Simulation summary

| Formula | Symmetry | Functional | Remark | Result |
|---|---|---|---|---|
| Ru3Mo3Al2 | R32 | PBEsol | - | volume of the conventional unit cell (hexagonal axes) 343.7 Å³; number of formula units Z 3 |
| orthorhombic Ca$_{3}$Zn$_{9}$InGa$_{2}$ intermetallic | #42 | r2SCAN | - | volume of the conventional unit cell 1164 Å³; number of formula units Z 4 |
| orthorhombic gold aluminum oxide (Au$_{3}$AlO$_{4}$) | #65 | r2SCAN | - | volume of the conventional unit cell 204.5 Å³; number of atoms in the cell 16 |
| CsSrBr3 | Pnma | r2SCAN | - | volume of the conventional unit cell 785.6 Å³; number of formula units Z 4; volume per atom 39.28 Å³ |
| MgZnSi2As4 | I-4 | LDA | - | volume of the conventional unit cell 355.2 Å³; number of atoms in the cell 16 |
| orthorhombic Co$_{5}$Al$_{6}$ intermetallic | #71 | r2SCAN | - | volume of the conventional unit cell (Z = 2) 266.8 Å³ |
| Na2Ba2Pt12Ga3 | C2/m | r2SCAN | - | volume of the conventional unit cell 682.5 Å³; number of formula units Z 2 |
| Mg2NiZnGeSi | Pmm2 | r2SCAN | - | volume of the conventional unit cell 96.54 Å³; number of formula units Z 1; volume per atom 16.09 Å³ |
| triclinic BaIn intermetallic | #2 | r2SCAN | - | volume of the conventional unit cell (Z = 4) 308.2 Å³ |
| cubic LiMgAgIn intermetallic | #216 | r2SCAN | - | volume of the conventional unit cell (Z = 4) 292.2 Å³; volume per atom 18.26 Å³ |
| triclinic sodium technetium bromide (NaTc$_{2}$Br$_{8}$) | #2 | r2SCAN+rVV10 | - | volume of the conventional unit cell 308.2 Å³; number of atoms in the cell 11; volume per atom 28.02 Å³ |
| tetragonal Ti$_{2}$Ru$_{4}$RhAl$_{3}$ intermetallic | #99 | r2SCAN+rVV10 | - | volume of the conventional unit cell 136.6 Å³; number of formula units Z 1 |
| monoclinic Mg$_{2}$Sn$_{5}$GeO$_{8}$ | #6 | PBEsol | - | volume of the conventional unit cell (16 atoms) 238.0 Å³; volume per atom 14.87 Å³ |
| orthorhombic indium(I) bromide | #63 | r2SCAN+rVV10 | - | volume of the conventional unit cell 276.5 Å³; number of formula units Z 4 |
| orthorhombic GeZr$_{3}$O$_{8}$ | #47 | r2SCAN | - | volume of the conventional unit cell (12 atoms) 126.3 Å³ |
| tetragonal scandium gold fluoride (ScAuF$_{4}$) | #123 | r2SCAN | - | volume of the conventional unit cell (Z = 1) 77.80 Å³ |
| orthorhombic barium palladium germanide (BaPd$_{2}$Ge$_{2}$) | #63 | r2SCAN | - | volume of the conventional unit cell 465.4 Å³; number of formula units Z 4 |
| triclinic FeSi$_{4}$As$_{4}$ | #1 | HSE06 | - | volume of the conventional unit cell (Z = 1) 160.0 Å³ |
| orthorhombic indium aluminum antimonide (InAl$_{2}$Sb$_{3}$) | #44 | r2SCAN+rVV10 | - | volume of the conventional unit cell (12 atoms) 370.1 Å³ |
| trigonal nickel aluminum sulfide (NiAl$_{2}$S$_{4}$) | #156 | r2SCAN | - | volume of the conventional unit cell (Z = 2) 268.5 Å³ |
| CoAg3C6P6 | P-31m | PET-OMat-S (machine-learned potential) | doubtful: it relaxed to a cell whose proportions differ from the given one's by over 8% | volume of the conventional unit cell 367.8 Å³; number of atoms in the cell 16 |
| BaAl4 | I4/mmm | r2SCAN | - | volume of the conventional unit cell 235.8 Å³; number of atoms in the cell 10 |
| Sc3Ga2N5 | C2/m | PET-OMAD-S (machine-learned potential) | - | volume of the conventional unit cell 210.1 Å³; number of formula units Z 2; volume per atom 10.50 Å³ |
| cubic lanthanum zirconate | #227 | PBE | - | volume of the conventional unit cell 1280 Å³; number of atoms in the cell 88 |
| La2Ta3O8S2 | Pnnm | r2SCAN | - | volume of the conventional unit cell 896.4 Å³; number of atoms in the cell 60 |
| orthorhombic zirconium germanate | #65 | SevenNet-0 (machine-learned potential) | - | volume of the conventional unit cell 138.0 Å³; number of atoms in the cell 12; volume per atom 11.50 Å³ |
| tetragonal EuIn$_{2}$O$_{4}$I | #123 | r2SCAN | - | volume of the conventional unit cell (8 atoms) 141.4 Å³ |
| monoclinic thallium copper selenide (TlCu$_{3}$Se$_{2}$) | #12 | MACE-MPA-0 (machine-learned potential) | - | volume of the conventional unit cell (24 atoms) 488.4 Å³; volume per atom 20.35 Å³ |
| HfTaIr | Pmmn | r2SCAN | - | volume of the conventional unit cell (6 atoms) 108.9 Å³ |
| PrRuGe | P4/nmm | r2SCAN | - | volume of the conventional unit cell 129.1 Å³; number of atoms in the cell 6 |
| monoclinic Ag$_{2}$MoI$_{4}$O$_{14}$ | #15 | PBE+U | - | volume of the conventional unit cell (Z = 4) 1322 Å³; volume per atom 15.74 Å³ |
| AuBiTe2O8 | P2 | PBEsol | - | volume of the conventional unit cell 181.9 Å³; number of atoms in the cell 12; volume per atom 15.16 Å³ |